crystal, symmetry, theory, remark, result
hcp Hf, -, r²SCAN, -, volume of the conventional unit cell (2 atoms) 44.72 Å³
NaAgTe6, "R-3m, #166", r²SCAN+rVV10, -, volume of the conventional unit cell (hexagonal axes) 715.4 Å³; number of formula units Z 3
bcc Fe, "Im-3m, #229", LDA, -, volume of the conventional unit cell (2 atoms) 20.91 Å³
RuW2N3, "Cm, #8", PBEsol, -, volume of the conventional unit cell (Z = 2) 125.9 Å³
anti-K2NiF4-type Sr4Sb2O, -, MACE-MPA-0 (machine-learned potential), -, volume of the conventional unit cell 433.5 Å³; number of atoms in the cell 14
Rb2PaI5Br, I4mm, r²SCAN+rVV10, -, volume of the conventional unit cell 791.5 Å³; number of atoms in the cell 18
β′-MoO3, P21/c, PET-MAD-S 1.6 (machine-learned potential), -, volume of the conventional unit cell 428.9 Å³; number of atoms in the cell 32
GeB2S4, "Cccm, #66", r²SCAN, -, volume of the conventional unit cell (Z = 4) 476.8 Å³
TaSiGe2, P-4m2, PET-OMat-S (machine-learned potential), doubtful: it relaxed to a cell whose proportions differ from the given one's by over 8%, volume of the conventional unit cell 93.32 Å³; number of atoms in the cell 4
AgIn3Sb2Te2, "P-4m2, #115", r²SCANh, -, volume of the conventional unit cell (8 atoms) 275.4 Å³
In2AlNAs2, P3m1, LDA, -, volume of the conventional unit cell (6 atoms) 128.1 Å³
Cu4Ge2SeSTe4, "Cm, #8", r²SCAN, -, volume of the conventional unit cell 585.4 Å³; number of formula units Z 2
K2GeCl6, I4/m, SevenNet-l3i5 (machine-learned potential), -, volume of the conventional unit cell (18 atoms) 505.4 Å³; volume per atom 28.08 Å³
GeSSe, "P3m1, #156", PBE+D3(BJ), -, volume of the conventional unit cell (3 atoms) 62.09 Å³
MgNb2C, Cm, vdW-DF3-opt2, -, volume of the conventional unit cell (Z = 2) 126.8 Å³
PdH, "Fm-3m, #225", revTPSS, -, volume of the conventional unit cell (Z = 4) 68.00 Å³; volume per atom 8.500 Å³
MnCoTe, F-43m, PBEsol, -, volume of the conventional unit cell 192.0 Å³; number of atoms in the cell 12
Ba2In2AgAuSe2Te4, "Amm2, #38", PBEsol, -, volume of the conventional unit cell (Z = 2) 680.2 Å³
bixbyite La2O3, -, r²SCAN+D4, -, volume of the conventional unit cell (Z = 16) 1463 Å³
BaNpO3, Pm-3m, HSE06, -, volume of the conventional unit cell 85.27 Å³; number of formula units Z 1; volume per atom 17.05 Å³
Ta2W3Si4, P21/c, r²SCAN, -, volume of the conventional unit cell (18 atoms) 266.0 Å³
LaMoO4, C2/c, r²SCAN+U, -, volume of the conventional unit cell 330.2 Å³; number of formula units Z 4
Pt4Au, "C2/m, #12", PET-OMat-S (machine-learned potential), -, volume of the conventional unit cell (Z = 2) 160.0 Å³; volume per atom 16.00 Å³
Nb6WC2As5, "P3m1, #156", PBEsol, -, volume of the conventional unit cell 212.1 Å³; number of atoms in the cell 14
CaLaSi4, "P6/mmm, #191", r²SCAN, -, volume of the conventional unit cell 125.6 Å³; number of formula units Z 1
SnSi3CGe3, "P3m1, #156", PBEsol, -, volume of the conventional unit cell 158.4 Å³; number of formula units Z 1
NiRh, "P4/mmm, #123", PBEsol, -, volume of the conventional unit cell 24.02 Å³; number of atoms in the cell 2
Heusler VMn2Al, -, r²SCAN, doubtful, volume of the conventional unit cell (Z = 4) 223.0 Å³
Ti2CN, P3m1, N12, -, volume of the conventional unit cell (12 atoms) 113.2 Å³
KH2Te, "Cmcm, #63", r²SCAN, -, volume of the conventional unit cell 377.4 Å³; number of formula units Z 4
C22H12N4, "P-1, #2", r²SCAN+rVV10, -, volume of the conventional unit cell 392.5 Å³; number of atoms in the cell 38
Sr16Ag2Zr3Ti11O46(O2), "P1, #1", r²SCANh, -, volume of the conventional unit cell 1000 Å³; number of formula units Z 1